1. F-43m AlAs(100) on a F-43m ZnTe(110) substrate: r2SCAN+rVV10 with HSE06 band edges VBO (AlAs relative to ZnTe) -0.310 eV, CBO (AlAs relative to ZnTe) -0.364 eV
2. Fm-3m PbS(100) on a P4_2/mnm SnO2(100) substrate: r2SCAN+rVV10 with HSE06 band edges VBO (PbS relative to SnO2) 3.76 eV
3. F-43m AlSb(110) on a F-43m LuNiSb(110) substrate: r2SCAN+rVV10 with HSE06 band edges VBO (AlSb relative to LuNiSb) -1.02 eV, CBO (AlSb relative to LuNiSb) 0.192 eV
4. Fm-3m Li2O(111) on Pnma BaCO3(001): r2SCAN+rVV10 with HSE06 band edges VBO (Li2O relative to BaCO3) 1.82 eV, CBO (Li2O relative to BaCO3) 2.22 eV
5. Pca2_1 CoAsS(010) on a R-3m LaCuO2(01-12) substrate: r2SCAN+rVV10 with HSE06 band edges VBO (CoAsS relative to LaCuO2) 0.323 eV, CBO (CoAsS relative to LaCuO2) -1.71 eV
6. P4_2/mnm ZnSb2O6(100) on a F-43m BP(110) substrate: r2SCAN+rVV10 with HSE06 band edges VBO (ZnSb2O6 relative to BP) -2.54 eV, CBO (ZnSb2O6 relative to BP) -1.68 eV
7. Fm-3m CaF2(110) on a Fm-3m AgCl(100) substrate, lattice match 4: r2SCAN+rVV10 with HSE06 band edges VBO (CaF2 relative to AgCl) -3.37 eV, CBO (CaF2 relative to AgCl) 3.76 eV
8. Cmce P(010) on a Fm-3m AgCl(110) substrate: r2SCAN+rVV10 with HSE06 band edges VBO (P relative to AgCl) 1.14 eV, CBO (P relative to AgCl) -0.83 eV
9. Fd-3m Ge(100) on a Fm-3m CsH(100) substrate: r2SCAN+rVV10 with HSE06 band edges VBO (Ge relative to CsH) 1.95 eV, CBO (Ge relative to CsH) -0.60 eV
10. Pm-3m K3OI(100) on a R-3m Bi2Te3(0001) substrate: r2SCAN+rVV10 with HSE06 band edges VBO (K3OI relative to Bi2Te3) 0.123 eV, CBO (K3OI relative to Bi2Te3) 2.22 eV
11. I4/mmm Cs2HgO2(001) on F-43m InP(110): r2SCAN+rVV10 with HSE06 band edges VBO (Cs2HgO2 relative to InP) 0.975 eV, CBO (Cs2HgO2 relative to InP) 3.00 eV
12. Pm-3m CsCl(110) on a Pnma GeSe(100) substrate: r2SCAN+rVV10 with HSE06 band edges VBO (CsCl relative to GeSe) -2.16 eV, CBO (CsCl relative to GeSe) 3.10 eV